| compound | symmetry | case | method | remark | result |
|---|---|---|---|---|---|
| GeLa$_{2}$MgO$_{6}$ | R$\bar{3}$ | - | r²SCAN | - | mean phonon frequency ⟨ω⟩ for La atoms 130 cm-1; mean phonon frequency ⟨ω⟩ for Mg atoms 366 cm-1; mean phonon frequency ⟨ω⟩ for Ge atoms 291 cm-1; mean phonon frequency ⟨ω⟩ for O atoms 416 cm-1 |
| ordered Cd$_{0.4}$Zn$_{0.6}$S$_{0.2}$Se$_{0.8}$ | R3m | neutral Zn vacancy (site 1 of 3), 30-site supercell, all Δμ = 0 relative to the elemental phases | DFT-LDA | doubtful: it includes the strain energy of another functional's geometry | E$_{form}$ 3.4 eV |
| CdH$_{6}$KRh | P312 | - | r²SCAN | - | cell volume per atom 13 Å³/atom |
| Ra2UO4 | Pbam | - | r2SCAN+U | - | cell volume per atom 20 Å³/atom |